Computed values

1. Ge1 Pb1 S6 Se2 Zr2 (Cm), +1% equibiaxial strain in (100), other strain components zero: rVV10 E_strain 1.390 meV per atom, avg. in-plane stress (+ = tension) 0.892 GPa
2. Si1 Sn1 (P-6m2), biaxial ε∥ = +1.6%, (0001) plane: GFN1-xTB (tight binding) E_strain 3.748 meV per atom, avg. in-plane stress (+ = tension) 1.551 GPa
3. rhombohedral barium titanate, biaxial ε∥ = -1.6%, (11-20) plane: BEEF-vdW E_strain 5.337 meV per atom, avg. in-plane stress (+ = tension) -3.759 GPa
4. Cu1 Pt7 (Fm-3m), biaxial ε∥ = +2%, (001) plane: MEAM (force field) E_strain 7.500 meV per atom, avg. in-plane stress (+ = tension) 3.855 GPa
5. La2 Na1 O6 Ta1 (P21/c), biaxial ε∥ = -1.6%, (010) plane: PBEsol E_strain 3.693 meV per atom, avg. in-plane stress (+ = tension) -2.769 GPa
6. Al1 Cd1 N3 Si1 (P21), +3% equibiaxial strain in (100), other strain components zero: r2SCAN E_strain 28.45 meV per atom, avg. in-plane stress (+ = tension) 12.62 GPa
7. Al1 Ga2 In1 Sb4 (I-4), under uniaxial strain of +2% in the [110] direction: PBEsol E_strain 2.652 meV per atom, σ_uniaxial (tensile > 0) 1.396 GPa
8. M'-type yttrium tantalate, biaxial ε∥ = -1.5%, (010) plane: r2SCAN E_strain 6.430 meV per atom, avg. in-plane stress (+ = tension) -5.691 GPa
9. Ag3 Nb1 S2 Se1 Te1 (Cm), +2% equibiaxial strain in (001), other strain components zero: SevenNet-0 (machine-learned potential) E_strain 3.305 meV per atom, avg. in-plane stress (+ = tension) 0.842 GPa
10. In1 N1 Zr3 (Pm-3m), under uniaxial strain of -1% in the [001] direction: AM05 (remark: doubtful) E_strain -0.233 meV per atom
11. N4 Si1 Sn1 Zn2 (I-4), biaxial ε∥ = -1%, (001) plane: r²SCAN+D3(BJ) E_strain 1.664 meV per atom, avg. in-plane stress (+ = tension) -2.319 GPa
12. Ge3 Si1 Sn4 (Pmm2), under +6.75% shear between [001] and [100]: PET-MAD-S 1.6 (machine-learned potential) E_strain 13.07 meV per atom, shear component of the stress tensor 2.231 GPa
13. hexagonal lanthanum oxide, biaxial ε∥ = +1.6%, (10-10) plane: PET-OMat-S (machine-learned potential) E_strain 2.397 meV per atom, avg. in-plane stress (+ = tension) 1.422 GPa
14. Cd2 S2 Se3 Zn3 (R3m), biaxial ε∥ = -1%, (11-20) plane: PET-OMAD-S (machine-learned potential) E_strain 1.499 meV per atom, avg. in-plane stress (+ = tension) -1.042 GPa
15. In1 Si1 Te4 Tl1 Zn1 (I222), under uniaxial strain of +1.5% in the [100] direction: SevenNet-l3i5 (machine-learned potential) E_strain 1.054 meV per atom, σ_uniaxial (tensile > 0) 0.706 GPa
16. 2H-silicon carbide, under +4.5% shear between [1-100] and [0001]: PBEsol E_strain 9.795 meV per atom, shear component of the stress tensor 6.722 GPa
17. Ag3PS4 (silver thiophosphate) (Pmn21), biaxial ε∥ = +1.5%, (001) plane: LDA E_strain 3.151 meV per atom, avg. in-plane stress (+ = tension) 1.672 GPa
18. hexagonal chromium disilicide, biaxial ε∥ = -1%, (0001) plane: BLYP E_strain 2.581 meV per atom, avg. in-plane stress (+ = tension) -3.389 GPa